Computed values

r²SCAN predicts that interstitial H in amorphous HfO2 (mean over sites, Fermi level at the valence band's top, against H2 molecules) (remark: the same calculation in HSE06 failed its lab check; a learned potential made the glass) has a formation energy (charge +1) of -2.40 eV, a formation energy (charge 0) of 1.67 eV and a formation energy (charge -1) of 3.35 eV. r²SCAN predicts that the Sr$_{La}$ defect in amorphous lanthanum-oxygen (40 at.% La and 60 at.% O) (site-mean value, Fermi energy at the valence band edge, chemical potentials from face-centered cubic strontium and double hexagonal close-packed lanthanum) (remark: the same calculation in HSE06 failed its lab check; a learned potential made the glass) has a formation energy (charge 0) of 3.66 eV and a formation energy (charge -1) of 3.76 eV. r²SCAN predicts that the K$_{i}$ defect in amorphous germanium-oxygen (33.3 at.% Ge and 66.7 at.% O) (site-averaged value, E$_F$ = E$_v$, μ(K) = E(bcc K) per atom) (remark: the same calculation in HSE06 failed its lab check; a learned potential made the glass; only 3 of 6 sites gave a value) has a formation energy (charge 0) of -1.70 eV. RPA+ on HSE06's orbitals predicts that a Schottky pair in rock salt BaS (remark: not checked against measurements) has a formation energy (far apart and fully charged) of 5.13 eV. r²SCAN predicts that the Na$_{Zn}$ defect in amorphous indium-gallium-zinc-oxygen (14.3 at.% In, 14.3 at.% Ga, 14.3 at.% Zn and 57.1 at.% O) (average over sites, Fermi level at the valence band maximum, μ_Na from bcc Na and μ_Zn from hcp Zn) (remark: the same calculation in HSE06 failed its lab check; a learned potential made the glass) has a formation energy (charge 0) of 1.40 eV and a formation energy (charge -1) of 1.55 eV. r²SCAN gives the Ge$_{Al}$ defect in amorphous aluminum-hafnium-oxygen (25 at.% Al, 12.5 at.% Hf and 62.5 at.% O) (mean across sites, Fermi energy at the valence band edge, with elemental germanium and fcc aluminum as reference phases) (remark: the same calculation in HSE06 failed its lab check; a learned potential made the glass) a formation energy (charge +1) of 2.38 eV, a formation energy (charge 0) of 5.62 eV and a formation energy (charge -1) of 8.01 eV.